Formula  Symmetry  Method  Remark  Result  experimental value
Sr4PbTi3O12  P2_1, No. 4  DFT (PBEsol)  -  density 5.94 g/cm³; ΔE vs. competing phases 25 meV per atom  -
CsLiMgTe2  I-4m2, No. 119  DFT (r2SCAN)  -  density 4.085 g/cm³; mean nearest-neighbor separation 3.062 Å; a-axis lattice constant 4.650 Å; lattice parameter c 15.76 Å; average distance from the Cs site to its 8 nearest neighbors 4.042 Å  -
CuBS2  P6_3/m, No. 176  DFT (r2SCAN)  -  density 2.93 g/cm³; ΔE vs. competing phases 67 meV per atom; cohesive energy 4.38 eV/atom  -
double perovskite Sr2YSbO6  -  r²SCAN+rVV10  -  density 5.74 g/cm³; ΔE vs. competing phases -77 meV per atom; cohesive energy 5.83 eV/atom  -
Zr2Re7N14  C222_1, No. 20  DFT (PBEsol)  -  density 10.66 g/cm³; ΔE vs. competing phases -88 meV per atom; D(E_F) 0.10 per eV per atom  -
Ta2NbGe2  P4/mbm, No. 127  DFT (r2SCAN)  -  density 12.02 g/cm³; mean nearest-neighbor separation 2.621 Å; a-axis lattice constant 6.837 Å; lattice parameter c 3.546 Å; average distance from the Ta site to its 6 nearest neighbors 2.687 Å  -
Ni2Ru  Immm, No. 71  DFT (r2SCAN)  -  density 10.37 g/cm³; ΔE vs. competing phases 137 meV per atom; cohesive energy 5.06 eV/atom; D(E_F) 1.22 per eV per atom  -
Mg2Te2O7  Cm  DFT (r2SCAN)  elastically unstable  density 4.76 g/cm³  -
MnPtO4  I4_1md, No. 109  r²SCAN+U  -  density 8.63 g/cm³  -
Al4SbAs3  P-43m, No. 215  r²SCAN+rVV10  -  density 3.89 g/cm³; ΔE vs. competing phases 30 meV per atom; cohesive energy 3.85 eV/atom  -
ScSnO2  R-3m  DFT (r2SCAN)  -  density 5.463 g/cm³; mean nearest-neighbor separation 2.169 Å; a-axis lattice constant 3.203 Å; lattice parameter c 20.08 Å; average distance from the Sc site to its 6 nearest neighbors 2.126 Å  -
MnTlAl2  I4/mmm, No. 139  DFT (r2SCAN)  not the ground state  density 7.235 g/cm³; mean nearest-neighbor separation 2.872 Å; a-axis lattice constant 4.062 Å; lattice parameter c 8.714 Å; average distance from the Tl site to its 12 nearest neighbors 2.943 Å  -
BaRu2O5  P-6m2  DFT (r2SCAN)  -  density 6.84 g/cm³; ΔE vs. competing phases 34 meV per atom; cohesive energy 5.30 eV/atom; D(E_F) 0.20 per eV per atom  -
TaGe9  P2_1/c, No. 14  DFT (r2SCAN)  -  density 6.47 g/cm³; ΔE vs. competing phases 66 meV per atom; cohesive energy 4.29 eV/atom; D(E_F) 0.11 per eV per atom  -
NbV2Te6  C2/m, No. 12  r²SCAN+rVV10  -  density 6.80 g/cm³; ΔE vs. competing phases 64 meV per atom; cohesive energy 4.00 eV/atom; D(E_F) 0.38 per eV per atom  -
HgBe4Te5  I-4m2, No. 119  r²SCAN+rVV10  -  density 5.91 g/cm³; ΔE vs. competing phases 34 meV per atom; cohesive energy 3.25 eV/atom  -
amorphous Ge49Sb18Se33  -  r²SCAN+rVV10  a learned potential made the glass  density 5.142 g/cm³; tensile modulus 38.602 GPa; average CN 3.240; bond length averaged over all bonds 2.557 Å; E_form -0.010 eV/atom  -
Ti3NbN4  P-3m1, No. 164  DFT (r2SCAN)  -  density 6.21 g/cm³; ΔE vs. competing phases 3 meV per atom; cohesive energy 6.74 eV/atom; D(E_F) 0.32 per eV per atom  -
WMo2O7  P21  r²SCAN+rVV10  -  density 7.08 g/cm³; ΔE vs. competing phases 10 meV per atom; cohesive energy 6.25 eV/atom; D(E_F) 0.11 per eV per atom  -
TaTe3  Cmcm  vdW-DF-cx  -  density 9.06 g/cm³; ΔE vs. competing phases -15 meV per atom; D(E_F) 0.44 per eV per atom  -
CdP2  I4122  DFT (r2SCAN)  -  density 4.31 g/cm³; ΔE vs. competing phases 20 meV per atom; cohesive energy 2.81 eV/atom  CdP2 (α, Pna21): density 4.19 g/cm³ (single crystal, directly measured density)
Nd3GdAl4O12  Pm, No. 6  DFT (r2SCAN)  -  density 7.00 g/cm³; ΔE vs. competing phases 5 meV per atom  -
MoFe3Au3ZnSn  P4/nmm, No. 129  DFT (r2SCAN)  -  density 11.98 g/cm³; ΔE vs. competing phases 136 meV per atom; cohesive energy 3.80 eV/atom; D(E_F) 0.53 per eV per atom  -
a-Ni-Si-W (12 at.% Si and 12 at.% W, balance Ni)  -  DFT (r2SCAN)  a learned potential made the glass; some cells are partly ordered  density 10.3 g/cm³  -
Fe2CoSi  Pmmm, No. 47  DFT (r2SCAN)  -  density 7.52 g/cm³  -
FrFe2Cl7  Cm, No. 8  r²SCAN+U  -  density 3.08 g/cm³; ΔE vs. competing phases 21 meV per atom  -
non-crystalline Te-Sn (11 at.% Sn, balance Te)  -  r²SCAN+rVV10  a learned potential made the glass  density 5.932 g/cm³; tensile modulus 22.4 GPa; average CN 2.67; bond length averaged over all bonds 2.934 Å; E_form 0.0564 eV/atom  -
hR24-WB3  R-3m  DFT (r2SCAN)  -  density 9.82 g/cm³; ΔE vs. competing phases -23 meV per atom; cohesive energy 6.95 eV/atom; D(E_F) 0.09 per eV per atom  -
Ca2Mg2Cu3Zn12  R-3m, No. 166  DFT (r2SCAN)  -  density 6.11 g/cm³; ΔE vs. competing phases 14 meV per atom; cohesive energy 2.17 eV/atom; D(E_F) 0.33 per eV per atom  -
hexagonal Ge2Bi2Te5  P-3m1, No. 164  r²SCAN+rVV10  -  density 7.118 g/cm³; mean nearest-neighbor separation 3.008 Å; a-axis lattice constant 4.299 Å; lattice parameter c 17.51 Å; average distance from the Te site to its first coordination shell 3.071 Å  density 7.17 g/cm³ (trigonal, 293 K, calculated from lattice parameters), a = 4.286, c = 17.35 Å (trigonal)
a-Ca-Ti-Zr-Ni (21 at.% Ti, 18 at.% Zr and 7 at.% Ni, balance Ca)  -  DFT (r2SCAN)  a learned potential made the glass; the alloy has partly unmixed  density 2.77 g/cm³  -
Re2AgB3  P-3m1, No. 164  r²SCAN+rVV10  -  density 13.06 g/cm³; ΔE vs. competing phases 134 meV per atom; cohesive energy 6.56 eV/atom; D(E_F) 0.44 per eV per atom  -